First-principles data

Y4GeAs2Se (space group P2/m) by r2SCAN → bulk modulus 77 GPa
AgPdSrAs2 (space group P4/nmm) by r2SCAN → resistivity × MFP, worst axis 50.0 ×10⁻¹⁶ Ω m²
Pt4PdRh (space group Fddd) by r2SCAN → electron occupation of the 4d subshell per rhodium atom 8.2, centre of gravity of the occupied Rh 4d states with respect to the Fermi energy -2.69 eV, electron occupation of the 4d subshell per palladium atom 9.2, centre of gravity of the occupied Pd 4d states with respect to the Fermi energy -3.03 eV, electron occupation of the 5d subshell per platinum atom 8.9, centre of gravity of the occupied Pt 5d states with respect to the Fermi energy -3.41 eV
Pt3Fe5 (space group I4/mmm) by PBEsol → atomic volume 13.0 A^3/atom
LaFBr2 (space group R3m), using the LaFI2 cell parameters by HSE06+BSE (remark: doubtful) → E_B of the lowest-lying direct exciton 1.476 eV, lowest optically allowed excitonic transition energy 3.996 eV, refractive index at λ = 589 nm from the Bethe–Salpeter equation 1.911
FeAl2F9 (space group P-3m1), (0001) surface, ending in half a plane of F over Al, from the bulk band edges by r2SCAN+U → surface electron affinity χ 7.69 eV
LaMgPt2Ga2 (space group P-3m1) by r2SCAN → lightness in the CIE L*a*b* color space 75, CIELAB a* (+ red, − green) 6, b* (CIELAB color) 9, CIE 1976 a,b chroma 10
LaNiAl11 (space group C2/m) by r2SCAN → atomic volume 16.9 A^3/atom
trigonal hafnium molybdate (space group P-31c) by HSE06 → computed E_g 4.67 eV
Y5La4 (space group I4/mmm) by r2SCAN → bulk modulus 30 GPa
CuRhNi2 (space group P4/mmm) by r2SCAN → magnetization M 0.57 μB per atom
D019 Ir3W, (11-20) biaxial strain, ε_∥ = +1.6%, ε_⊥ = 0 by mBEEF → N(E) within ~0.2 eV of E_F 0.544 states/eV per atom
Li2S(110) [Fm-3m]/Ge(110) [Fd-3m], lattice match 2 by r2SCAN+rVV10 with HSE06 band edges → valence band offset E_v(Li2S) − E_v(Ge) -3.15 eV, conduction band offset E_c(Li2S) − E_c(Ge) 0.499 eV
Al5NiY (space group P4/mmm) by r2SCAN → computed E_g 0.00 eV
Bi3SbSeTe5 (space group R3m) by r2SCAN+D3(BJ) → atomic volume 33.3 A^3/atom
AlCoMg30O32 (space group P4/mmm) by r2SCAN+U → magnitude of C_Q(Al) 8.40 MHz, Al NQR frequency ν_NQR (highest line) 2.52 MHz